r²SCAN+U predicts that SrMn(PO4)2 (C2/m) has a volume of 12.2 Å³ per atom.
r²SCAN predicts that pyrochlore calcium pyroantimonate has an electronic permittivity of 3.92, an ionic permittivity of 7.95, a refractive index of 1.98, a birefringence of 0.000, a reflectance below the gap of 0.108 and an electronic polarisability of 16.3 Å³ per formula unit.
PBEsol predicts that ReCo2Si (#225) (same cell size and shape as MnCo2Si) has a density of states within about 0.2 eV of the Fermi level of 1.571 states/eV per atom, a mean Fermi velocity of 2.025 10⁵ m/s, a spin polarisation near the Fermi level of -29.17 % and a largest spin moment on one atom of 0.375 μB.
r²SCAN gives CsPtAtO6 (#149) a field gradient Vzz (Cs) of -15.1 ×10²¹ V/m², a field gradient's asymmetry (Cs) of 0.00, a quadrupole coupling size (Cs) of 1.26 MHz, a highest NQR line (Cs) of 0.269 MHz, a field gradient Vzz (At) of 20.7 ×10²¹ V/m² and a field gradient's asymmetry (At) of 0.00.
r²SCAN gives WNi2Ir2 (#12) a mean Bader charge (W) of 1.12 e, a mean Bader charge (Ni) of 0.03 e and a mean Bader charge (Ir) of -0.59 e.
HSE06+SOC gives electron transport in InAsS (#11) a highest power factor over relaxation time (with a coefficient of at least 100 microvolt per K, 600 K) of 57 ×10¹⁰ W/(m K² s).
r²SCAN predicts that CuAl5Se8 (#5) (remark: signs depend on the cell's orientation) has an electrons' part of the Pockels coefficient (r12) of -1.11 pm/V, an electrons' part of the Pockels coefficient (r61) of -1.10 pm/V, an electrons' part of the Pockels coefficient (r32) of 0.89 pm/V, an electrons' part of the Pockels coefficient (r43) of 0.88 pm/V, an electrons' part of the Pockels coefficient (r22) of -0.62 pm/V and an electrons' part of the Pockels coefficient (r52) of -0.34 pm/V.
r²SCAN+U+rVV10 predicts that CsTlCoCl4 (P21/m) has a field gradient Vzz (Co) of -0.55 ×10²¹ V/m², a field gradient's asymmetry (Co) of 0.86, a quadrupole coupling size (Co) of 5.54 MHz and a highest NQR line (Co) of 1.09 MHz.
optB88-vdW predicts that LaYCu2S2Te2 (#7) has a hole mass (harmonic mean over directions) of 0.334 m_e.
r²SCAN predicts that HfTiSi2 (P21/m) has a mean interband ε2 from 800 to 2500 nm of 41.
r²SCAN+rVV10 predicts that TaTeSe (#156) has a formation energy of -0.63 eV per atom.
r²SCAN gives RhIr2Zn8 (#71) a colour CIELAB (L*) of 79, a colour CIELAB (a*) of 1, a colour CIELAB (b*) of 3 and a colour CIELAB (C*) of 3.
r²SCAN gives Li8FeCo7Ge8 (#115) (remark: the magnetic order is undecided) a largest atomic moment of 2.46 μB, a magnetisation of 0.08 T, a size of the spin polarisation at Fermi level of 26 % and a lead of parallel spins over the best other order of 0.0 meV per magnetic atom.
r²SCAN+rVV10 predicts that CsCu3S2 (P-3m1) has an electron mass (in the ab plane) of 0.39 m_e and an electron mass (along c) of 0.67 m_e.
r²SCAN0 predicts that Rb2HgSe2 (#12) (same cell size and shape as Cs2HgSe2) has a calculated band gap of 3.22 eV.
r²SCAN gives SrMgO2 (#129) (same cell size and shape as BaMgO2) a lowest optical phonon at the zone centre (negative if imaginary) of 45.92 cm⁻¹, a mean electronic relative permittivity of 3.373, a long-wavelength refractive index (mean over directions) of 1.837 and a birefringence (extraordinary less ordinary index) of 0.052.
HSE06 predicts that Li2SrBr4 (#12) has a calculated band gap of 5.80 eV.
r²SCAN gives CoBe8Ga (R-3m) a bulk modulus of 141 GPa.
PBEsol predicts that YIn3GaN5 (R3m) has a lowest optical phonon at the zone centre (negative if imaginary) of 39.06 cm⁻¹, a mean lattice thermal conductivity at 300 K of 30.20 W/(m K), a lattice thermal conductivity across the c axis at 300 K of 37.28 W/(m K) and a mean lattice thermal conductivity at 300 K with a single isotope of each element of 30.58 W/(m K).
r²SCAN gives La2Ir3PtSb4 (#115) a states at the Fermi level of 0.58 per eV per atom.
r²SCAN+rVV10 gives C10H22PPt (#2) a nearest neighbours (C–H) of 1.08 Å, a nearest neighbours (C–C) of 1.43 Å, a nearest neighbours (C–P) of 1.88 Å and a nearest neighbours (Pt–C) of 2.10 Å.
r²SCAN predicts that ScMgIn (#189) has a formation energy of -0.37 eV per atom.
r²SCAN predicts that Sr2LaCu6 (#191) has a quadrupole coupling size (La) of 41.0 MHz, a highest NQR line (La) of 8.78 MHz, a field gradient Vzz (Cu) of 4.70 ×10²¹ V/m², a field gradient's asymmetry (Cu) of 0.02, a quadrupole coupling size (Cu) of 25.0 MHz and a highest NQR line (Cu) of 12.5 MHz.
r²SCAN gives Sc12Ni6Al (#204) a mean Bader charge (Sc) of 1.25 e, a mean Bader charge (Ni) of -1.90 e and a mean Bader charge (Al) of -2.67 e.
r²SCAN+rVV10 predicts that K3YTh2S6 (C2/m) has a states at Fermi level with spin-orbit coupling of 0.53 per eV per atom.
r²SCAN+rVV10 predicts that Cs2AgNbSe4 (Fddd) (at 300 K) has a median free path (heat carriers) of 9.2 nm, a median speed (heat carriers) of 1.3 km/s and a median lifetime (heat carriers) of 7.8 ps.
r²SCAN predicts that MgPd2Pt (Fm-3m) has a nearest neighbours (Mg–Pd) of 2.72 Å and a nearest neighbours (Pd–Pt) of 2.72 Å.
r²SCAN+rVV10 predicts that C14H16Cl2N2O6 (#2) has a hole mass (at 9° from the normal to the bc plane) of 3.0 m_e and a hole mass (at 8° from b) of 14 m_e.
r²SCAN gives LaYSn6 (#123) a unscreened plasma energy of free electrons of 6.88 eV, a lowest plasmon of 13.57 eV, a plasmonic quality −ε1/ε2 at 633 nm of 0.71, a sunlight absorbed by an opaque piece of 24 %, a daylight through a 10 nm film of 18 % and a width of hyperbolic range of 0.00 eV.
r²SCAN predicts that K2NiF4-type rubidium tetrafluorozincate (#139) has a distance to the next valence band of 0.07 eV.
r²SCAN+SOC gives CoNi5Ir6 (#71) a magnetic anisotropy constant of 0.60 MJ/m³, a magnetic anisotropy energy of 0.14 meV per magnetic atom and a spin magnetisation of 0.14 T.
r²SCAN predicts that the (010) surface of Nb3B4 (#71) (4.9 Å thick) has a mean distance to the nearest neighbour of 2.034 Å, a distance between the film's outermost nuclei of 3.248 Å and a shortest distance between two atoms of 1.788 Å.